First-principles data

Mg2ZnF6 (P-3m1, trigonal)
functional: r²SCAN + spin-orbit coupling
SOC-corrected r2SCAN band gap: 6.21 eV

rock-salt barium polonide
functional: r²SCAN + spin-orbit coupling
SOC-corrected r2SCAN band gap: 1.06 eV

Rb2GeCl5F (I4mm)
functional: r²SCAN + spin-orbit coupling
SOC-corrected r2SCAN band gap: 2.85 eV

Cs(H2SeO3)(HSeO3) (P1, triclinic)
functional: r²SCAN + spin-orbit coupling
SOC-corrected r2SCAN band gap: 4.67 eV
experiment: Cs(H2SeO3)(HSeO3) (P-1): optical gap = 4.77 eV (single crystal, 293 K, optical absorption edge)

C14H10FNO2 (P-1, triclinic)
functional: r²SCAN + spin-orbit coupling
SOC-corrected r2SCAN band gap: 2.45 eV

Sr5Ca3Te8 (R-3m, rhombohedral)
functional: r²SCAN + spin-orbit coupling
SOC-corrected r2SCAN band gap: 1.76 eV

LaVO2(IO3)4·H2O (P21)
functional: r²SCAN + spin-orbit coupling
SOC-corrected r2SCAN band gap: 3.18 eV

C12H13FO4 (P21, monoclinic)
functional: r²SCAN + spin-orbit coupling
SOC-corrected r2SCAN band gap: 3.52 eV

CaCd3O4 (Pm-3m, cubic)
functional: r²SCAN + spin-orbit coupling
SOC-corrected r2SCAN band gap: 0.42 eV

YBi3Ti3O12 (Pc, monoclinic)
functional: r²SCAN + spin-orbit coupling
SOC-corrected r2SCAN band gap: 2.85 eV

Rb2CuScCl6 (Fm-3m, cubic)
functional: r²SCAN + spin-orbit coupling
SOC-corrected r2SCAN band gap: 2.05 eV

Ca2PdF6 (Cmce, orthorhombic)
functional: r²SCAN + spin-orbit coupling
SOC-corrected r2SCAN band gap: 1.80 eV